Computed values

Q: What does r2SCAN give for CeFe₄Ni₈ (I4/mmm)?
A: The density is 8.64 g/cm³, the cohesive energy is 4.77 eV/atom and the states at Fermi level is 0.781 per eV per atom.

Task: estimate the r2SCAN result for NaCa7 (Im-3m).
Answer: density 1.48 g/cm³, cohesive energy 1.91 eV/atom and states at Fermi level 1.281 per eV per atom

Q: What does r2SCAN give for Pb₂GeF₈ (C2/m)?
A: The density is 6.18 g/cm³, the energy above competing phases is 9 meV/atom and the cohesive energy is 4.12 eV/atom.

Q: What does r2SCAN+rVV10 give for inverse perovskite Ba₃GeO (Pnma)?
A: The density is 5.45 g/cm³, the energy above competing phases is -34 meV/atom and the cohesive energy is 4.28 eV/atom.

Task: estimate the PBEsol result for Li2O (Fm-3m) (-1% biaxial strain in the (001) plane).
Answer: density 2.108 g/cm³, mean distance to the nearest neighbour 1.970 Å, shortest distance from Li to its first shell of neighbours 1.970 Å, longest distance from Li to its first shell of neighbours 1.970 Å and strain normal to the (001) plane 0.201 %
When unstrained Li2O (CaF2 type, Fm-3m) is measured, the density is 2.013 g/cm³.

Q: What does PBE give for AgLaO₂ (P6₃/mmc)?
A: The density is 5.86 g/cm³, the energy above competing phases is -22 meV/atom and the cohesive energy is 5.45 eV/atom.

Q: What does PBE give for TbFeSi (P4/nmm)?
A: The density is 7.53 g/cm³, the energy above competing phases is -42 meV/atom and the states at Fermi level is 0.99 per eV per atom.

Q: What does r2SCAN+rVV10 give for Cs₃K₂ThP₃ (P1̄)?
A: The density is 3.87 g/cm³, the energy above competing phases is -10 meV/atom and the cohesive energy is 3.06 eV/atom.

Task: estimate the r2SCAN result for CuInP₂Se₆ (copper indium selenophosphate) (P31c).
Answer: density 4.69 g/cm³ and cohesive energy 3.13 eV/atom

Task: estimate the r2SCAN result for CaFeNi2B2 (P6/mmm).
Answer: density 5.85 g/cm³, cohesive energy 5.00 eV/atom and states at Fermi level 0.33 per eV per atom

Task: estimate the r2SCAN result for K₂TeO₃ (potassium tellurate(IV)) (P3̄).
Answer: density 3.49 g/cm³, energy above competing phases -104 meV/atom and cohesive energy 3.72 eV/atom

Task: estimate the PBEsol result for MgS (P63mc).
Answer: density 2.078 g/cm³, mean distance to the nearest neighbour 2.444 Å, lattice constant a 4.008 Å, lattice constant c 12.96 Å and mean distance from the Mg site to its 4 nearest neighbours 2.446 Å
In the lab, MgS (Fm-3m) shows a density of 2.68 g/cm³ (pycnometry).

Q: What does PBE give for Lu₂W₃O₁₂ (lutetium tungstate) (P4̄)?
A: The density is 5.00 g/cm³, the energy above competing phases is 84 meV/atom and the cohesive energy is 6.78 eV/atom.

Q: What does r2SCAN give for Ac₂RuPd (Fm3̄m)?
A: The density is 10.56 g/cm³, the cohesive energy is 4.67 eV/atom and the states at Fermi level is 0.526 per eV per atom.

Task: estimate the r2SCAN+U result for SrLaMnFeO6 (R3).
Answer: density 6.21 g/cm³ and energy above competing phases -18 meV/atom

Task: estimate the r2SCAN result for GdPdAuIn (F-43m).
Answer: density 11.65 g/cm³, cohesive energy 4.24 eV/atom and states at Fermi level 0.52 per eV per atom

Q: What does r2SCAN give for LiMgFe₄P₄ (P3̄m1)?
A: The density is 3.98 g/cm³, the energy above competing phases is 152 meV/atom, the cohesive energy is 3.95 eV/atom and the states at Fermi level is 0.36 per eV per atom.

Task: estimate the r2SCAN result for LaPtIn (P-62m).
Answer: density 10.35 g/cm³, energy above competing phases -62 meV/atom, cohesive energy 5.11 eV/atom and states at Fermi level 0.79 per eV per atom

Task: estimate the vdW-DF3-opt2 result for As₂SeS₂ (Cmc2₁).
Answer: density 3.88 g/cm³

Task: estimate the r2SCAN result for CsAlO₂ (caesium aluminate) (Fd3̄m).
Answer: density 4.75 g/cm³ and energy above competing phases -175 meV/atom

Q: What does r2SCAN+rVV10 give for SrPdAs (P6₃/mmc)?
A: The density is 6.38 g/cm³, the energy above competing phases is 6 meV/atom, the cohesive energy is 4.22 eV/atom and the states at Fermi level is 0.62 per eV per atom.

Q: What does r2SCAN give for Na₂HgPb (F4̄3m)?
A: The density is 7.54 g/cm³, the energy above competing phases is 18 meV/atom, the cohesive energy is 1.61 eV/atom and the states at Fermi level is 0.14 per eV per atom.

Task: estimate the r2SCAN+rVV10 result for AgBiTe₂ (silver bismuth ditelluride) (P3̄m1).
Answer: density 8.06 g/cm³, energy above competing phases 29 meV/atom and cohesive energy 2.85 eV/atom
As measured, AgBiTe2 (phase not stated) has a density of 8.14 g/cm³ (X-ray density).

Q: What does r2SCAN+rVV10 give for YIn₂Te (P4/mmm)?
A: The density is 6.56 g/cm³, the energy above competing phases is 153 meV/atom, the cohesive energy is 3.77 eV/atom and the states at Fermi level is 0.39 per eV per atom.